Simulation summary

We ran HSE06+SOC on cubic TiIrZnAl in F4̄3m, No. 216 and found that its undoped conductivity over relaxation time (600 K) is 0.016 ×10¹⁸ per Ω m s and its undoped conductivity over relaxation time (900 K) is 0.32 ×10¹⁸ per Ω m s.
When orthorhombic PrAsS in Pnma, No. 62 is calculated with HSE06, the undoped conductivity over relaxation time (c, 300 K) is 1.6 ×10¹⁸ per Ω m s, the undoped conductivity over relaxation time (c, 600 K) is 5.3 ×10¹⁸ per Ω m s and the undoped conductivity over relaxation time (c, 900 K) is 9.1 ×10¹⁸ per Ω m s.
When tetragonal SrTiN₂ in P4/nmm, No. 129 is calculated with r2SCAN+SOC (remark: The undoped crystal's own electrons and holes change the coefficient by 10 μV/K or more up to 10¹⁸ per cm³ at 900 K, and the second set's often at heavier doping and lower temperature too. Those values hang on the gap, and on giving electrons and holes the same relaxation time. r2SCAN usually makes a gap too narrow. HSE06 gives these bands a gap of 1.94 eV), the undoped conductivity over relaxation time (a, 600 K) is 0.00023 ×10¹⁸ per Ω m s, the undoped conductivity over relaxation time (a, 900 K) is 0.018 ×10¹⁸ per Ω m s, the undoped conductivity over relaxation time (c, 600 K) is 1.9e-05 ×10¹⁸ per Ω m s and the undoped conductivity over relaxation time (c, 900 K) is 0.0015 ×10¹⁸ per Ω m s.
We ran HSE06+SOC on Ca3InP3 in Pnma and found that its undoped conductivity over relaxation time (900 K) is 0.00020 ×10¹⁸ per Ω m s.
We ran r2SCAN+SOC on orthorhombic SrCuScSeS₂ in Cmcm, No. 63 (remark: The undoped crystal's own electrons and holes change the coefficient by 10 μV/K or more up to 10¹⁸ per cm³ at 900 K, and the second set's often at heavier doping and lower temperature too. Those values hang on the gap, and on giving electrons and holes the same relaxation time. r2SCAN usually makes a gap too narrow. HSE06 gives these bands a gap of 1.68 eV) and found that its undoped conductivity over relaxation time (a, 600 K) is 0.00044 ×10¹⁸ per Ω m s, its undoped conductivity over relaxation time (a, 900 K) is 0.024 ×10¹⁸ per Ω m s, its undoped conductivity over relaxation time (b, 600 K) is 7e-05 ×10¹⁸ per Ω m s, its undoped conductivity over relaxation time (b, 900 K) is 0.0033 ×10¹⁸ per Ω m s, its undoped conductivity over relaxation time (c, 600 K) is 0.00019 ×10¹⁸ per Ω m s and its undoped conductivity over relaxation time (c, 900 K) is 0.011 ×10¹⁸ per Ω m s.
We ran r2SCAN+SOC on monoclinic CdSbS₂Br in C2/m, No. 12 and found that its undoped conductivity over relaxation time (best conducting, 900 K) is 0.00048 ×10¹⁸ per Ω m s, its undoped conductivity over relaxation time (second, 900 K) is 5.4e-05 ×10¹⁸ per Ω m s and its undoped conductivity over relaxation time (third, 900 K) is 3.8e-05 ×10¹⁸ per Ω m s.
We ran HSE06+SOC on orthorhombic K₂CdPb in Cmcm, No. 63 and found that its undoped conductivity over relaxation time (a, 300 K) is 0.0029 ×10¹⁸ per Ω m s, its undoped conductivity over relaxation time (a, 600 K) is 0.23 ×10¹⁸ per Ω m s, its undoped conductivity over relaxation time (a, 900 K) is 1.1 ×10¹⁸ per Ω m s, its undoped conductivity over relaxation time (b, 300 K) is 0.0030 ×10¹⁸ per Ω m s, its undoped conductivity over relaxation time (b, 600 K) is 0.21 ×10¹⁸ per Ω m s and its undoped conductivity over relaxation time (b, 900 K) is 0.96 ×10¹⁸ per Ω m s.
When monoclinic Hg₃O₂Cl₂ in P2₁/c, No. 14 is calculated with HSE06+SOC, the undoped conductivity over relaxation time (best conducting, 900 K) is 0.0043 ×10¹⁸ per Ω m s, the undoped conductivity over relaxation time (second, 900 K) is 0.0039 ×10¹⁸ per Ω m s and the undoped conductivity over relaxation time (third, 900 K) is 0.0035 ×10¹⁸ per Ω m s.